Computed values

* yttrium(III) telluride (space group No. 70), T/K = 600: r2SCAN+rVV10 lattice thermal conductivity along the a axis within a single 100 nm grain 0.97 W/mK, κ$_L$ ∥ b (within one 100 nm grain) 1.1 W/mK, grain-interior phonon thermal conductivity parallel to c at 100 nm grain size 1.0 W/mK
* calcium-ferrite-type CaGa$_2$O$_4$, T/K = 600: r²SCAN lattice thermal conductivity along the a axis within a single 100 nm grain 3.0 W/mK, κ$_L$ ∥ b (within one 100 nm grain) 4.8 W/mK, grain-interior phonon thermal conductivity parallel to c at 100 nm grain size 3.0 W/mK
* CoZnMg$_6$O$_8$ (space group No. 123), T/K = 600: r2SCAN+U lattice thermal conductivity along the a axis within a single 100 nm grain 7.6 W/mK, κ$_L$ ∥ b (within one 100 nm grain) 7.6 W/mK, grain-interior phonon thermal conductivity parallel to c at 100 nm grain size 4.7 W/mK
* γ-lithium iron(III) oxide, T/K = 300: r2SCAN+U lattice thermal conductivity along the a axis within a single 100 nm grain 4.4 W/mK, κ$_L$ ∥ b (within one 100 nm grain) 4.4 W/mK, grain-interior phonon thermal conductivity parallel to c at 100 nm grain size 4.0 W/mK
* MnMgCa$_2$Se$_4$ (space group No. 10), T/K = 600: r²SCAN lattice thermal conductivity along the a axis within a single 100 nm grain 1.4 W/mK, κ$_L$ ∥ b (within one 100 nm grain) 1.4 W/mK, grain-interior phonon thermal conductivity parallel to c at 100 nm grain size 1.4 W/mK
* FeZnSi$_2$O$_6$ (space group No. 15), T/K = 600: r2SCAN+U lattice thermal conductivity along the a axis within a single 100 nm grain 2.0 W/mK, κ$_L$ ∥ b (within one 100 nm grain) 1.9 W/mK, grain-interior phonon thermal conductivity parallel to c at 100 nm grain size 3.8 W/mK
* NiCO3 (space group R-3c), at 600 K: r2SCAN+U lattice thermal conductivity along the a axis within a single 100 nm grain 5.8 W/mK, κ$_L$ ∥ b (within one 100 nm grain) 5.8 W/mK, grain-interior phonon thermal conductivity parallel to c at 100 nm grain size 5.3 W/mK
* GaInMgSe$_4$ (space group No. 82), T/K = 300: r2SCAN+rVV10 lattice thermal conductivity along the a axis within a single 100 nm grain 2.8 W/mK, κ$_L$ ∥ b (within one 100 nm grain) 2.8 W/mK, grain-interior phonon thermal conductivity parallel to c at 100 nm grain size 3.1 W/mK
* gallium vanadate (space group No. 63), T/K = 300: r²SCAN lattice thermal conductivity along the a axis within a single 100 nm grain 8.7 W/mK, κ$_L$ ∥ b (within one 100 nm grain) 6.7 W/mK, grain-interior phonon thermal conductivity parallel to c at 100 nm grain size 7.2 W/mK
* ordered Sr$_{0.5}$Ca$_{0.5}$O$_2$ (space group No. 5), T/K = 300: r²SCAN lattice thermal conductivity along the a axis within a single 100 nm grain 4.3 W/mK, κ$_L$ ∥ b (within one 100 nm grain) 4.3 W/mK, grain-interior phonon thermal conductivity parallel to c at 100 nm grain size 3.5 W/mK
* AuSe$_2$O$_5$ (space group No. 15), T/K = 300: r2SCAN+rVV10 lattice thermal conductivity along the a axis within a single 100 nm grain 1.5 W/mK, κ$_L$ ∥ b (within one 100 nm grain) 2.1 W/mK, grain-interior phonon thermal conductivity parallel to c at 100 nm grain size 2.4 W/mK
* NaTiO(AsO4) (space group P21/c), at 300 K: r²SCAN lattice thermal conductivity along the a axis within a single 100 nm grain 2.3 W/mK, κ$_L$ ∥ b (within one 100 nm grain) 2.3 W/mK, grain-interior phonon thermal conductivity parallel to c at 100 nm grain size 2.4 W/mK
* B$_2$CS (space group No. 122), T/K = 300: r²SCAN lattice thermal conductivity along the a axis within a single 100 nm grain 53 W/mK, κ$_L$ ∥ b (within one 100 nm grain) 53 W/mK, grain-interior phonon thermal conductivity parallel to c at 100 nm grain size 50 W/mK
* Cr$_3$Sr$_2$O$_8$ (space group No. 2), T/K = 600: r2SCAN+U lattice thermal conductivity along the a axis within a single 100 nm grain 3.4 W/mK, κ$_L$ ∥ b (within one 100 nm grain) 3.0 W/mK, grain-interior phonon thermal conductivity parallel to c at 100 nm grain size 2.5 W/mK
* Sr$_2$SiTe$_2$S$_2$ (space group No. 11), T/K = 600: r2SCAN+rVV10 lattice thermal conductivity along the a axis within a single 100 nm grain 0.49 W/mK, κ$_L$ ∥ b (within one 100 nm grain) 0.58 W/mK, grain-interior phonon thermal conductivity parallel to c at 100 nm grain size 0.51 W/mK
* Be$_2$Y$_2$GeO$_7$ (space group No. 113), T/K = 600: r²SCAN lattice thermal conductivity along the a axis within a single 100 nm grain 2.4 W/mK, κ$_L$ ∥ b (within one 100 nm grain) 2.4 W/mK, grain-interior phonon thermal conductivity parallel to c at 100 nm grain size 2.3 W/mK
* TiOCl (space group Pmmn), at 300 K: r2SCAN+U+rVV10 lattice thermal conductivity along the a axis within a single 100 nm grain 8.7 W/mK, κ$_L$ ∥ b (within one 100 nm grain) 12 W/mK, grain-interior phonon thermal conductivity parallel to c at 100 nm grain size 0.69 W/mK
* CoK$_4$O$_4$ (space group No. 137), T/K = 300: r2SCAN+U lattice thermal conductivity along the a axis within a single 100 nm grain 1.3 W/mK, κ$_L$ ∥ b (within one 100 nm grain) 1.3 W/mK, grain-interior phonon thermal conductivity parallel to c at 100 nm grain size 1.2 W/mK
* copper tungstate (space group No. 2), T/K = 600: r²SCAN lattice thermal conductivity along the a axis within a single 100 nm grain 2.0 W/mK, κ$_L$ ∥ b (within one 100 nm grain) 2.7 W/mK, grain-interior phonon thermal conductivity parallel to c at 100 nm grain size 2.2 W/mK
* ordered MgTe$_{0.8}$S$_{0.2}$ (space group No. 119), T/K = 300: r2SCAN+rVV10 lattice thermal conductivity along the a axis within a single 100 nm grain 4.7 W/mK, κ$_L$ ∥ b (within one 100 nm grain) 4.7 W/mK, grain-interior phonon thermal conductivity parallel to c at 100 nm grain size 2.1 W/mK
* ordered CuAlTe$_{0.5}$Se$_{1.5}$ (space group No. 5), T/K = 300: r²SCAN lattice thermal conductivity along the a axis within a single 100 nm grain 2.5 W/mK, κ$_L$ ∥ b (within one 100 nm grain) 2.4 W/mK, grain-interior phonon thermal conductivity parallel to c at 100 nm grain size 2.4 W/mK
* YbCsS$_2$ (space group No. 194), T/K = 300: r2SCAN+rVV10 lattice thermal conductivity along the a axis within a single 100 nm grain 4.6 W/mK, κ$_L$ ∥ b (within one 100 nm grain) 4.6 W/mK, grain-interior phonon thermal conductivity parallel to c at 100 nm grain size 1.9 W/mK
* Ni$_4$B$_3$ (space group No. 62), T/K = 600: r²SCAN (remark: metallic, and in good metals electrons carry most of the heat; the lattice part leaves out scattering by electrons, so may be too high) lattice thermal conductivity along the a axis within a single 100 nm grain 3.0 W/mK, κ$_L$ ∥ b (within one 100 nm grain) 3.7 W/mK, grain-interior phonon thermal conductivity parallel to c at 100 nm grain size 3.2 W/mK
* PtMgSr$_2$O$_6$ (space group No. 148), T/K = 300: r²SCAN lattice thermal conductivity along the a axis within a single 100 nm grain 1.7 W/mK, κ$_L$ ∥ b (within one 100 nm grain) 1.7 W/mK, grain-interior phonon thermal conductivity parallel to c at 100 nm grain size 2.0 W/mK